First-principles data

HSE06 + spin-orbit coupling predicts that hole transport in calcium zinc oxide Ca2ZnO3 (space group Immm, No. 71) has a 900 K Seebeck coefficient when doped to 1e+18 carriers per cubic centimeter of 871 μV K⁻¹, a 900 K Seebeck coefficient when doped to 1e+19 carriers per cubic centimeter of 672 μV K⁻¹, a 900 K Seebeck coefficient when doped to 1e+20 carriers per cubic centimeter of 474 μV K⁻¹ and a 900 K Seebeck coefficient when doped to 1e+21 carriers per cubic centimeter of 276 μV K⁻¹.

HSE06 + spin-orbit coupling predicts that electrons in CuBeGaSe3 (space group Cm) has a 900 K Seebeck coefficient when doped to 1e+18 carriers per cubic centimeter of -529 μV K⁻¹, a 900 K Seebeck coefficient when doped to 1e+19 carriers per cubic centimeter of -339 μV K⁻¹ and a 900 K Seebeck coefficient when doped to 1e+20 carriers per cubic centimeter of -184 μV K⁻¹.

HSE06 + spin-orbit coupling predicts that hole transport in alpha-trisilicon tetranitride has a 900 K Seebeck coefficient when doped to 1e+18 carriers per cubic centimeter of 718 μV K⁻¹, a 900 K Seebeck coefficient when doped to 1e+19 carriers per cubic centimeter of 519 μV K⁻¹, a 900 K Seebeck coefficient when doped to 1e+20 carriers per cubic centimeter of 319 μV K⁻¹ and a 900 K Seebeck coefficient when doped to 1e+21 carriers per cubic centimeter of 109 μV K⁻¹.

r2SCAN + spin-orbit coupling gives electrons in LaInF6 (space group Fm-3m) a 900 K Seebeck coefficient when doped to 1e+18 carriers per cubic centimeter of -609 μV K⁻¹, a 900 K Seebeck coefficient when doped to 1e+19 carriers per cubic centimeter of -412 μV K⁻¹, a 900 K Seebeck coefficient when doped to 1e+20 carriers per cubic centimeter of -220 μV K⁻¹ and a 900 K Seebeck coefficient when doped to 1e+21 carriers per cubic centimeter of -66 μV K⁻¹.

HSE06 + spin-orbit coupling predicts that electron carriers in lanthanum bismuth copper sulfide La2BiCuS5 (space group Pnma, No. 62) has a 900 K Seebeck coefficient when doped to 1e+18 carriers per cubic centimeter of -685 μV K⁻¹, a 900 K Seebeck coefficient when doped to 1e+19 carriers per cubic centimeter of -487 μV K⁻¹, a 900 K Seebeck coefficient when doped to 1e+20 carriers per cubic centimeter of -290 μV K⁻¹ and a 900 K Seebeck coefficient when doped to 1e+21 carriers per cubic centimeter of -103 μV K⁻¹.

r2SCAN + spin-orbit coupling gives electron carriers in K2GeSe3 (space group P-1, No. 2) a 900 K Seebeck coefficient when doped to 1e+18 carriers per cubic centimeter of -695 μV K⁻¹, a 900 K Seebeck coefficient when doped to 1e+19 carriers per cubic centimeter of -497 μV K⁻¹, a 900 K Seebeck coefficient when doped to 1e+20 carriers per cubic centimeter of -299 μV K⁻¹ and a 900 K Seebeck coefficient when doped to 1e+21 carriers per cubic centimeter of -104 μV K⁻¹.

r2SCAN + spin-orbit coupling predicts that electron carriers in gallium fluoride GaF2 (space group C2/c, No. 15) has a 900 K Seebeck coefficient when doped to 1e+18 carriers per cubic centimeter of -566 μV K⁻¹, a 900 K Seebeck coefficient when doped to 1e+19 carriers per cubic centimeter of -368 μV K⁻¹ and a 900 K Seebeck coefficient when doped to 1e+20 carriers per cubic centimeter of -182 μV K⁻¹.

r2SCAN + spin-orbit coupling gives hole transport in half-Heusler BiRhHf (remark: The undoped crystal's own electrons and holes change the coefficient by 10 μV/K or more up to 10¹⁸ per cm³ at 600 K and up to 10¹⁹ at 900 K, and the second set's often at heavier doping and lower temperature too. Those values hang on the gap, and on giving electrons and holes the same relaxation time. HSE06 gives these bands a gap of 0.76 eV) a 900 K Seebeck coefficient when doped to 1e+18 carriers per cubic centimeter of 49 μV K⁻¹, a 900 K Seebeck coefficient when doped to 1e+19 carriers per cubic centimeter of 413 μV K⁻¹, a 900 K Seebeck coefficient when doped to 1e+20 carriers per cubic centimeter of 284 μV K⁻¹ and a 900 K Seebeck coefficient when doped to 1e+21 carriers per cubic centimeter of 125 μV K⁻¹.

r2SCAN + spin-orbit coupling predicts that electrons in Be2SeS (space group P-4m2) has a 900 K Seebeck coefficient when doped to 1e+18 carriers per cubic centimeter of -524 μV K⁻¹, a 900 K Seebeck coefficient when doped to 1e+19 carriers per cubic centimeter of -330 μV K⁻¹ and a 900 K Seebeck coefficient when doped to 1e+20 carriers per cubic centimeter of -164 μV K⁻¹.

r2SCAN + spin-orbit coupling predicts that electron carriers in monoclinic copper germanium sulphide (remark: The undoped crystal's own electrons and holes change the coefficient by 10 μV/K or more up to 10¹⁸ per cm³ at 600 K and up to 10¹⁹ at 900 K, and the second set's often at heavier doping and lower temperature too. Those values hang on the gap, and on giving electrons and holes the same relaxation time. r2SCAN usually makes a gap too narrow. HSE06 gives these bands a gap of 1.20 eV) has a 900 K Seebeck coefficient when doped to 1e+18 carriers per cubic centimeter of -126 μV K⁻¹, a 900 K Seebeck coefficient when doped to 1e+19 carriers per cubic centimeter of -238 μV K⁻¹, a 900 K Seebeck coefficient when doped to 1e+20 carriers per cubic centimeter of -201 μV K⁻¹ and a 900 K Seebeck coefficient when doped to 1e+21 carriers per cubic centimeter of -99 μV K⁻¹.

HSE06 + spin-orbit coupling gives electron carriers in IrSi3P3 (space group P21, No. 4) a 900 K Seebeck coefficient when doped to 1e+18 carriers per cubic centimeter of -693 μV K⁻¹, a 900 K Seebeck coefficient when doped to 1e+19 carriers per cubic centimeter of -495 μV K⁻¹, a 900 K Seebeck coefficient when doped to 1e+20 carriers per cubic centimeter of -300 μV K⁻¹ and a 900 K Seebeck coefficient when doped to 1e+21 carriers per cubic centimeter of -122 μV K⁻¹.

HSE06 + spin-orbit coupling gives hole transport in ordered Mg0.25Zn0.75Se (space group P-43m, No. 215) a 900 K Seebeck coefficient when doped to 1e+18 carriers per cubic centimeter of 687 μV K⁻¹, a 900 K Seebeck coefficient when doped to 1e+19 carriers per cubic centimeter of 490 μV K⁻¹, a 900 K Seebeck coefficient when doped to 1e+20 carriers per cubic centimeter of 297 μV K⁻¹ and a 900 K Seebeck coefficient when doped to 1e+21 carriers per cubic centimeter of 138 μV K⁻¹.

HSE06 + spin-orbit coupling gives electrons in LaInOSe2 (space group P4/nmm) a 900 K Seebeck coefficient when doped to 1e+18 carriers per cubic centimeter of -675 μV K⁻¹, a 900 K Seebeck coefficient when doped to 1e+19 carriers per cubic centimeter of -478 μV K⁻¹, a 900 K Seebeck coefficient when doped to 1e+20 carriers per cubic centimeter of -288 μV K⁻¹ and a 900 K Seebeck coefficient when doped to 1e+21 carriers per cubic centimeter of -145 μV K⁻¹.

HSE06 + spin-orbit coupling gives holes in Ba2SrSc2O6 (space group I4/mmm) a 900 K Seebeck coefficient when doped to 1e+18 carriers per cubic centimeter of 692 μV K⁻¹, a 900 K Seebeck coefficient when doped to 1e+19 carriers per cubic centimeter of 494 μV K⁻¹, a 900 K Seebeck coefficient when doped to 1e+20 carriers per cubic centimeter of 300 μV K⁻¹ and a 900 K Seebeck coefficient when doped to 1e+21 carriers per cubic centimeter of 138 μV K⁻¹.

HSE06 + spin-orbit coupling predicts that electron carriers in CuLaBaTeSe2 (space group Cmcm, No. 63) has a 900 K Seebeck coefficient when doped to 1e+18 carriers per cubic centimeter of -572 μV K⁻¹, a 900 K Seebeck coefficient when doped to 1e+19 carriers per cubic centimeter of -375 μV K⁻¹, a 900 K Seebeck coefficient when doped to 1e+20 carriers per cubic centimeter of -188 μV K⁻¹ and a 900 K Seebeck coefficient when doped to 1e+21 carriers per cubic centimeter of -58 μV K⁻¹.

HSE06 + spin-orbit coupling gives holes in AgP3O8 (space group C2/m) (remark: The holes are so heavy that they may hop rather than move in bands, which the calculation assumes) a 900 K Seebeck coefficient when doped to 1e+18 carriers per cubic centimeter of 844 μV K⁻¹, a 900 K Seebeck coefficient when doped to 1e+19 carriers per cubic centimeter of 645 μV K⁻¹, a 900 K Seebeck coefficient when doped to 1e+20 carriers per cubic centimeter of 446 μV K⁻¹ and a 900 K Seebeck coefficient when doped to 1e+21 carriers per cubic centimeter of 244 μV K⁻¹.